When C on P's site in BaPt2P3 (P21/c) (site 4e at 0.46 0.15 0.17, in the growth that favours it most) is calculated with r2SCAN with HSE06 band edges (remark: further charges may be stable), the formation energy with Fermi level at valence band top (charge +1) is 1.88 eV and the formation energy with Fermi level at valence band top (charge -1) is 2.57 eV.

We ran r2SCAN+rVV10 with HSE06 band edges on substitutional Se on the Te site in Cs2Te3 (Cmc2_1, no. 36) (8b site (0.25, 0.33, 0.85), under growth conditions most favorable to the defect) and found that its formation energy with Fermi level at valence band top (charge 0) is 0.06 eV, its formation energy with Fermi level at valence band top (charge -1) is 1.61 eV and its formation energy with Fermi level at valence band top (charge -2) is 2.75 eV.

We ran r2SCAN+rVV10 with HSE06 band edges on a S-on-Mo antisite defect in ordered W0.5Mo0.5S2 (Cmm2, no. 35) (in the growth environment that most promotes this defect) and found that its formation energy with Fermi level at valence band top (charge +1) is 3.37 eV, its formation energy with Fermi level at valence band top (charge 0) is 3.09 eV, its formation energy with Fermi level at valence band top (charge -1) is 3.87 eV and its formation energy with Fermi level at valence band top (charge -2) is 5.17 eV.

We ran r2SCAN with HSE06 band edges on interstitial Ge in ordered Sn0.5Ge0.5O2 (I4_1md, no. 109) (in the growth environment that most promotes this defect) (remark: further charges may be stable) and found that its formation energy with Fermi level at valence band top (charge +4) is -6.12 eV, its formation energy with Fermi level at valence band top (charge +3) is -3.83 eV, its formation energy with Fermi level at valence band top (charge +2) is -2.14 eV, its formation energy with Fermi level at valence band top (charge +1) is 0.86 eV and its formation energy with Fermi level at valence band top (charge 0) is 3.90 eV.

When H in an interstitial position in MgAgAsO4 (I-4, no. 82) (chemical potential limit: equilibrium with host decomposition phases) is calculated with r2SCAN with HSE06 band edges, the formation energy with Fermi level at valence band top (charge +1) is -0.61 eV and the formation energy with Fermi level at valence band top (charge -1) is 4.40 eV.

When interstitial Br in HgCuSeBr (Pmma, no. 51) (chemical potential limit: equilibrium with host decomposition phases) is calculated with r2SCAN+rVV10 with HSE06 band edges, the formation energy with Fermi level at valence band top (charge -1) is 3.12 eV.

When substitutional Al on the Zn site in ordered Cd0.25Zn0.75O (Pmn2_1, no. 31) (2a site at x = 0, y = 0.82, z = 0.5, growth conditions giving the lowest defect formation energy) is calculated with r2SCAN with HSE06 band edges (remark: further charges may be stable), the formation energy with Fermi level at valence band top (charge +1) is -2.08 eV.

When interstitial Li in PdLi2O2 (Immm, no. 71) (in the growth environment that most promotes this defect) is calculated with r2SCAN with HSE06 band edges (remark: further charges may be stable), the formation energy with Fermi level at valence band top (charge +1) is 0.12 eV and the formation energy with Fermi level at valence band top (charge 0) is 2.28 eV.

When interstitial As in barium arsenate (R-3m, no. 166) (in the growth environment that most promotes this defect) is calculated with r2SCAN with HSE06 band edges, the formation energy with Fermi level at valence band top (charge +3) is -3.94 eV, the formation energy with Fermi level at valence band top (charge 0) is 4.61 eV, the formation energy with Fermi level at valence band top (charge -1) is 8.09 eV and the formation energy with Fermi level at valence band top (charge -2) is 13.32 eV.

When As vacancy in K2Mg2AsP (P4mm) (in the growth that favours it most) is calculated with r2SCAN+rVV10 with HSE06 band edges, the formation energy with Fermi level at valence band top (charge +3) is -0.36 eV, the formation energy with Fermi level at valence band top (charge +2) is -0.58 eV, the formation energy with Fermi level at valence band top (charge +1) is -0.10 eV, the formation energy with Fermi level at valence band top (charge 0) is 1.94 eV, the formation energy with Fermi level at valence band top (charge -1) is 4.42 eV and the formation energy with Fermi level at valence band top (charge -2) is 7.40 eV.

We ran r2SCAN with HSE06 band edges on Mn on Ge's site in In2GeS4 (Pnma) (in the growth that favours it most) and found that its formation energy with Fermi level at valence band top (charge -1) is 2.31 eV.

We ran r2SCAN with HSE06 band edges on H in an interstitial position in BaMo4O16P2 (I-42m, no. 121) (in the growth environment that most promotes this defect) and found that its formation energy with Fermi level at valence band top (charge +1) is -0.52 eV, its formation energy with Fermi level at valence band top (charge 0) is 1.55 eV and its formation energy with Fermi level at valence band top (charge -1) is 4.44 eV.

When substitutional N on the P site in AlSiP3 (Pnma, no. 62) (4c site (0.11, 0.25, 0.09), most favorable growth conditions for this defect) is calculated with r2SCAN with HSE06 band edges, the formation energy with Fermi level at valence band top (charge 0) is 1.86 eV.

When a Mg-on-Zn antisite defect in ordered Mg0.5Zn0.5Se (Pmn2_1, no. 31) (in the growth environment that most promotes this defect) is calculated with r2SCAN+rVV10 with HSE06 band edges, the formation energy with Fermi level at valence band top (charge 0) is 0.04 eV.

When Ag in an interstitial position in zinc-blende gallium arsenide (in the growth environment that most promotes this defect) is calculated with r2SCAN with HSE06 band edges, the formation energy with Fermi level at valence band top (charge +1) is 1.50 eV and the formation energy with Fermi level at valence band top (charge 0) is 2.85 eV.

When interstitial Se in DyNaSe2 (R-3m, no. 166) (in the growth environment that most promotes this defect) is calculated with r2SCAN+rVV10 with HSE06 band edges (remark: further charges may be stable), the formation energy with Fermi level at valence band top (charge +2) is 1.25 eV, the formation energy with Fermi level at valence band top (charge +1) is 1.59 eV, the formation energy with Fermi level at valence band top (charge 0) is 1.90 eV and the formation energy with Fermi level at valence band top (charge -2) is 6.98 eV.

When substitutional Cl on the O site in zinc diselenite (Pbcn, no. 60) (4c position, (x, y, z) = (0, 0.43, 0.25), μ_i fixed by equilibrium with the crystal's decomposition products) is calculated with r2SCAN with HSE06 band edges (remark: further charges may be stable), the formation energy with Fermi level at valence band top (charge +1) is 0.21 eV, the formation energy with Fermi level at valence band top (charge 0) is 2.77 eV and the formation energy with Fermi level at valence band top (charge -1) is 5.18 eV.

When substitutional Ni on the Zn site in AlZnAsSe (R3m, no. 160) (in the growth environment that most promotes this defect) is calculated with r2SCAN with HSE06 band edges, the formation energy with Fermi level at valence band top (charge +1) is 1.37 eV, the formation energy with Fermi level at valence band top (charge 0) is 1.16 eV, the formation energy with Fermi level at valence band top (charge -1) is 2.60 eV and the formation energy with Fermi level at valence band top (charge -2) is 5.22 eV.

When substitutional F on the O site in zircon-type yttrium orthovanadate (in the growth environment that most promotes this defect) is calculated with r2SCAN with HSE06 band edges (remark: further charges may be stable), the formation energy with Fermi level at valence band top (charge +1) is -2.32 eV and the formation energy with Fermi level at valence band top (charge 0) is 1.14 eV.

We ran r2SCAN with HSE06 band edges on Mn on Al's site in AgAlGe2O6 (C2/c) (in equilibrium with the phases into which the crystal would decompose) (remark: further charges may be stable) and found that its formation energy with Fermi level at valence band top (charge +2) is 1.70 eV and its formation energy with Fermi level at valence band top (charge -1) is 3.39 eV.

When a Sb vacancy in GeSb4Se7 (P-3m1, no. 164) (defect at 2d (1/3, 2/3, 0.15), optimal synthesis conditions for its formation) is calculated with r2SCAN+rVV10 with HSE06 band edges, the formation energy with Fermi level at valence band top (charge 0) is 0.03 eV, the formation energy with Fermi level at valence band top (charge -1) is 0.03 eV, the formation energy with Fermi level at valence band top (charge -2) is 0.03 eV and the formation energy with Fermi level at valence band top (charge -3) is 0.04 eV.

We ran r2SCAN with HSE06 band edges on substitutional Er on the Sr site in Cu2SrO4 (I4_1/a, no. 88) (chemical potential limit: equilibrium with host decomposition phases) (remark: further charges may be stable) and found that its formation energy with Fermi level at valence band top (charge +1) is -1.56 eV.

We ran r2SCAN+rVV10 with HSE06 band edges on Sb vacancy in BiSb7Te12 (C2/m) (site 8j at 0.15 0.38 0.19, in the growth that favours it most) and found that its formation energy with Fermi level at valence band top (charge +1) is 1.11 eV, its formation energy with Fermi level at valence band top (charge 0) is 0.65 eV, its formation energy with Fermi level at valence band top (charge -1) is 0.65 eV, its formation energy with Fermi level at valence band top (charge -2) is 0.65 eV and its formation energy with Fermi level at valence band top (charge -3) is 0.66 eV.

When a H vacancy in lithium borohydride monoammoniate (Pnma, no. 62) (4c position, (x, y, z) = (0.26, 0.25, 0.95), μ_i fixed by equilibrium with the crystal's decomposition products) is calculated with r2SCAN+rVV10 with HSE06 band edges, the formation energy with Fermi level at valence band top (charge +1) is -2.65 eV, the formation energy with Fermi level at valence band top (charge 0) is 1.83 eV and the formation energy with Fermi level at valence band top (charge -1) is 7.63 eV.